First-principles data

According to r2SCAN, ordered Hf₀.₇₅Ti₀.₂₅C (Pm3̄m) has a Vzz at the Hf nucleus of -3.65 ×10²¹ V/m², an electric field gradient asymmetry η at the hafnium nucleus of 0.00, a Hf quadrupolar coupling constant CQ (absolute value) of 297 MHz, a highest NQR transition frequency for Hf of 63.7 MHz and a Vzz at the Ti nucleus of 0.00 ×10²¹ V/m². At the r2SCAN level, V2Pd8In (C2/m) shows a Vzz at the V nucleus of 1.62 ×10²¹ V/m², an electric field gradient asymmetry η at the vanadium nucleus of 0.65, a V quadrupolar coupling constant CQ (absolute value) of 2.04 MHz, a highest NQR transition frequency for V of 0.417 MHz, a Vzz at the In nucleus of -5.17 ×10²¹ V/m² and an electric field gradient asymmetry η at the indium nucleus of 0.14. At the r2SCAN+rVV10 level, ScSe₂H (Pmn2₁) shows a Vzz at the Sc nucleus of 1.20 ×10²¹ V/m², an electric field gradient asymmetry η at the scandium nucleus of 0.23, a Sc quadrupolar coupling constant CQ (absolute value) of 6.38 MHz, a highest NQR transition frequency for Sc of 1.36 MHz, a Vzz at the H nucleus of 1.70 ×10²¹ V/m² and an electric field gradient asymmetry η at the hydrogen nucleus of 0.00. According to r2SCAN, CoErC (P4₂/mmc) has a Vzz at the Co nucleus of -12.0 ×10²¹ V/m², an electric field gradient asymmetry η at the cobalt nucleus of 0.09, a Co quadrupolar coupling constant CQ (absolute value) of 122 MHz, a highest NQR transition frequency for Co of 26.2 MHz, a Vzz at the C nucleus of -2.65 ×10²¹ V/m² and an electric field gradient asymmetry η at the carbon nucleus of 0.05. At the r2SCAN level, Zn₃NiCa₂Ge₄ (P4̄m2) shows a Vzz at the Ca nucleus of 0.77 ×10²¹ V/m², an electric field gradient asymmetry η at the calcium nucleus of 0.78, a Ca quadrupolar coupling constant CQ (absolute value) of 0.761 MHz, a highest NQR transition frequency for Ca of 0.152 MHz, a Vzz at the Ni nucleus of 0.86 ×10²¹ V/m² and an electric field gradient asymmetry η at the nickel nucleus of 0.00. At the r2SCAN+rVV10 level, RuFeS₂ (P4̄m2) shows a Vzz at the S nucleus of 3.03 ×10²¹ V/m², an electric field gradient asymmetry η at the sulfur nucleus of 0.54, a S quadrupolar coupling constant CQ (absolute value) of 5.08 MHz and a highest NQR transition frequency for S of 2.66 MHz. At the r2SCAN+rVV10 level, BaLi₂Cl₄ (I4̄2d) shows a Vzz at the Li nucleus of -0.087 ×10²¹ V/m², an electric field gradient asymmetry η at the lithium nucleus of 0.05, a Li quadrupolar coupling constant CQ (absolute value) of 0.084 MHz, a highest NQR transition frequency for Li of 0.042 MHz, a Vzz at the Ba nucleus of 5.40 ×10²¹ V/m² and an electric field gradient asymmetry η at the barium nucleus of 0.00. According to r2SCAN, Mn₄GeSe₈ (R3̄m) has a Vzz at the Ge nucleus of -1.26 ×10²¹ V/m², an electric field gradient asymmetry η at the germanium nucleus of 0.00, a Ge quadrupolar coupling constant CQ (absolute value) of 5.98 MHz and a highest NQR transition frequency for Ge of 0.997 MHz. At the r2SCAN level, InAg₂Sc₃ (P4/mmm) shows a Vzz at the Ag nucleus of 2.42 ×10²¹ V/m², an electric field gradient asymmetry η at the silver nucleus of 0.00, a Vzz at the In nucleus of -5.86 ×10²¹ V/m², an electric field gradient asymmetry η at the indium nucleus of 0.00, an In quadrupolar coupling constant CQ (absolute value) of 109 MHz and a highest NQR transition frequency for In of 18.2 MHz. According to r2SCAN, Zn₅Cu (Cm) has a Vzz at the Cu nucleus of -1.29 ×10²¹ V/m², an electric field gradient asymmetry η at the copper nucleus of 0.04, a Cu quadrupolar coupling constant CQ (absolute value) of 6.88 MHz and a highest NQR transition frequency for Cu of 3.44 MHz. According to r2SCAN, Zr6MnSb2 (P-62m) has a Vzz at the Mn nucleus of 3.13 ×10²¹ V/m², an electric field gradient asymmetry η at the manganese nucleus of 0.05, a Mn quadrupolar coupling constant CQ (absolute value) of 25.0 MHz, a highest NQR transition frequency for Mn of 7.48 MHz, a Vzz at the Sb nucleus of 2.25 ×10²¹ V/m² and an electric field gradient asymmetry η at the antimony nucleus of 0.04. According to r2SCAN, Pu₂H₂TeSe (P3̄m1) has a Vzz at the H nucleus of -0.42 ×10²¹ V/m², an electric field gradient asymmetry η at the hydrogen nucleus of 0.11, a H quadrupolar coupling constant CQ (absolute value) of 0.029 MHz, a highest NQR transition frequency for H of 0.023 MHz, a Vzz at the Te nucleus of 8.94 ×10²¹ V/m² and an electric field gradient asymmetry η at the tellurium nucleus of 0.02.